crystal	symmetry	case	theory	remark	result
RbAgHgBr$_{5}$	C2/c	-	r²SCAN+rVV10	-	DOS at the Fermi level 0.24 per eV per atom
Ba4Sn2O	P21/m	(001) surface, ending in 2 Ba over Sn	r2SCAN	-	surface energy σ 0.62 J m⁻²
SnO2	-	Hf migration by the vacancy mechanism, rutile, on Sn's site, paired with a vacancy of Sn, charge -4	RPA+ on r²SCAN's orbitals	r2SCAN's barrier changed by -0.36 eV from the smaller supercell to the larger, so it may not be converged in the cell's size; this method missed its lab check	[0 0 1] migration barrier 3.45 eV
Fe7C3	Pnma	-	B3LYP	it relaxed far from the starting structure; perhaps far from converged in the k-mesh	stiffness matrix element C33 242 GPa; stiffness matrix element C44 69.5 GPa; stiffness matrix element C66 60.3 GPa
Fm-3m PbS(111) on P-3m1 MgCl2(0001)	-	-	r²SCAN+rVV10 with HSE06 band edges	-	valence band offset ΔE$_{v}$ (positive if lower in MgCl$_{2}$) 5.10 eV; conduction band offset ΔE$_{c}$ (positive if lower in MgCl$_{2}$) -1.46 eV
AgRhS$_{2}$	R-3m	-	RPA@r²SCAN	-	enthalpy of formation -0.46 eV/atom
BaNi(SeO$_{3}$)$_{2}$	C2/c	-	r²SCAN+U	-	magnitude of C$_{Q}$(Ni) 61.8 MHz; max. NQR freq. (Ni) 31.0 MHz; principal EFG component V$_{zz}$ at the Se site -31.4 ×10²¹ V/m²; quadrupole asymmetry parameter for selenium 0.09
Cr$_{4}$Fe$_{8}$AlGa$_{3}$	P-43m	-	optPBE-vdW	doubtful	net spin moment 0.56 μB per atom
Sc$_{2}$PtAg	Fm-3m	-	r2SCAN	-	imaginary dielectric function ε$_{2}$ (interband only) at 3 eV 6.1; imaginary dielectric function ε$_{2}$ (interband only) at 5 eV 9.3
La2Au4Al3Ge	P-4m2	-	r2SCAN	-	principal EFG component V$_{zz}$ at the La site 5.73 ×10²¹ V/m²; quadrupole asymmetry parameter for lanthanum 0.74; magnitude of C$_{Q}$(La) 28.5 MHz; max. NQR freq. (La) 5.75 MHz; principal EFG component V$_{zz}$ at the Ge site -5.66 ×10²¹ V/m²; quadrupole asymmetry parameter for germanium 0.00
WMnFeAl	F-43m	under biaxial strain of +1% in the (001) plane	r2SCAN	-	density of states N(E) averaged over approximately E$_{F}$ ± 0.2 eV 0.143 states/eV per atom; E$_{strained}$ − E$_{unstrained}$ 3.985 meV per atom; average in-plane stress (tensile positive) 5.134 GPa
CuSc6Se5	C2/m	-	r2SCAN	-	shear modulus G 52.0 GPa; Young's modulus E 128 GPa; Poisson coefficient 0.23; mass density 4.97 g cm⁻³; modulus of hydrostatic compression 79.0 GPa; universal anisotropy factor A$_{U}$ 0.36
NbMo$_{3}$C$_{2}$N$_{2}$	P-3m1	-	HSE06	-	theoretical electronic band gap 0.00 eV
ZnRh2O4	Fd-3m	interstitial O	r²SCAN with HSE06 band edges	further charges may be stable	ZPL energy for hole capture by the -2 charge state 2.18 eV; Franck–Condon relaxation energy on hole trapping by the -2 charge state 0.23 eV; mean phonon energy E$_{ph}$ for capture of a hole by the -2 charge state 56 meV; lower bound on the electron–phonon coupling strength (Huang–Rhys S) for hole capture at defect charge -2 4.2; ΔE$_{b}$ (classical, nonradiative hole capture, q = -2) 4.09 eV; E$_{em}$ (radiative h⁺ capture, initial charge -2) 1.95 eV
RaCoAm$_{2}$S$_{5}$	I4/mcm	-	r2SCAN	-	DOS at the Fermi level 0.71 per eV per atom
MgCoCrS$_{4}$	Imma	temperature: 300	Boltzmann equation in r²SCAN	-	average relative linewidth ⟨Γ/ω⟩ at 300 K from the r2SCAN phonon Boltzmann equation 0.46 %; wave-like tunneling fraction of the lattice thermal conductivity at 300 K from the Boltzmann transport equation with r2SCAN 1.16 %